[PBEsol] ordered Mg0.5CdHg0.5CaO3 (Cm): cell volume = 362.7 Å³, number of atoms in the cell = 24, volume per atom = 15.11 Å³
[r2SCAN] Ba3VO6 (Cmc21): cell volume = 791.2 Å³, number of atoms in the cell = 40
[r2SCAN+rVV10] α-Bi2Mo3O12: cell volume = 935.7 Å³, number of formula units Z = 4
[r2SCAN] SrInAlO4 (R-3): cell volume (hexagonal axes) = 645.1 Å³, number of atoms in the cell = 42, volume per atom = 15.36 Å³
[PBEsol] KClF6 (R-3): cell volume (hexagonal axes, Z = 3) = 349.5 Å³, volume per atom = 14.56 Å³
[LDA] NiBr2 (R-3m): cell volume (hexagonal axes) = 191.6 Å³, number of formula units Z = 3, volume per atom = 21.29 Å³
[HISS] Cu6BiSn (P-6m2): cell volume = 121.0 Å³, number of atoms in the cell = 8, volume per atom = 15.12 Å³
[GFN1-xTB (tight binding)] SiGe3 (P-6m2): cell volume = 189.6 Å³, number of formula units Z = 2
[r2SCAN] monoclinic Bi4Ti3O12: cell volume = 489.8 Å³, number of formula units Z = 2
[r2SCAN+D3(BJ)] V3Mo3Si2 (R32): cell volume (hexagonal axes) = 321.6 Å³, number of atoms in the cell = 24
[r2SCAN+rVV10] MgCN2 (I-42d): cell volume (32 atoms) = 431.0 Å³
[r2SCAN+rVV10] MnIrP (P4/nmm): cell volume = 85.86 Å³, number of atoms in the cell = 6, volume per atom = 14.31 Å³
[PET-MAD-S 1.6 (machine-learned potential)] Li2CaSiSe4 (I-4): cell volume (Z = 2) = 415.6 Å³, volume per atom = 25.98 Å³
[r2SCAN] NaPuAsO (P4/nmm): cell volume = 151.5 Å³, number of atoms in the cell = 8, volume per atom = 18.94 Å³
[PBEsol] TaMoCo2 (Cmmm): cell volume = 104.4 Å³, number of formula units Z = 2
[r2SCAN] Co2HfIn (Fm-3m): cell volume (16 atoms) = 244.2 Å³
[r2SCAN] K2ScInCl6 (R-3): cell volume (hexagonal axes, 30 atoms) = 925.9 Å³, volume per atom = 30.86 Å³
[r2SCAN] LaZr4Se8 (R-3m): cell volume (hexagonal axes, Z = 3) = 1060 Å³, volume per atom = 27.19 Å³
[SG4] Pb7C3 (Imm2): cell volume = 505.4 Å³, number of atoms in the cell = 20
[PBEsol] La5YSc2O12 (P1): cell volume = 314.9 Å³, number of formula units Z = 1, volume per atom = 15.74 Å³
[r2SCAN+rVV10] C10H17ON (P1): cell volume = 230.6 Å³, number of formula units Z = 1
[Stillinger-Weber (force field)] CdZn3Te4 (P-4m2): cell volume = 237.7 Å³, number of atoms in the cell = 8
[r2SCAN+rVV10] orthorhombic perovskite CsCaI3: cell volume = 891.4 Å³, number of formula units Z = 4, volume per atom = 44.57 Å³
[MACE-MPA-0 (machine-learned potential)] Ru12AlSi3 (P4/mmm): cell volume = 219.2 Å³, number of formula units Z = 1, volume per atom = 13.70 Å³
[PBEsol] Co2RhNi (Cmmm): cell volume (Z = 2) = 90.70 Å³
[LDA] Ga2Al2As3P (R3m): cell volume (hexagonal axes) = 519.3 Å³, number of formula units Z = 3
[PBEsol] MgCd2Hg2Se5 (I-4m2) (remark: doubtful: it relaxed to a cell whose proportions differ from the given one's by over 8%): cell volume = 562.2 Å³, number of formula units Z = 2
[HSE06] MnNiV2O7 (C2) (remark: not the ground state; doubtful: it relaxed to a cell whose proportions differ from the given one's by over 8%): cell volume = 272.3 Å³, number of atoms in the cell = 22
[r2SCAN] LaAlO3 (Imma): cell volume (20 atoms) = 218.2 Å³
[PBEsol] Ti6ZnAs2 (P-62m): cell volume = 140.8 Å³, number of atoms in the cell = 9, volume per atom = 15.64 Å³
[r2SCAN] LiF (P63/mmc): cell volume = 37.24 Å³, number of atoms in the cell = 4
[r2SCAN+D3(BJ)] C6H5BrN2 (P-1): cell volume = 339.9 Å³, number of atoms in the cell = 28